r2SCAN+U shifted to the HSE06 gap gives FrV(SO4)2 (space group No. 147) a refractive index at 589 nm (across c) of 1.68 and a refractive index at 589 nm (along c) of 1.66.
r2SCAN+rVV10 shifted to the HSE06 gap gives C2H3N5O2 (space group No. 19) a refractive index at 589 nm (along a) of 1.57, a refractive index at 589 nm (along b) of 1.84 and a refractive index at 589 nm (along c) of 2.02.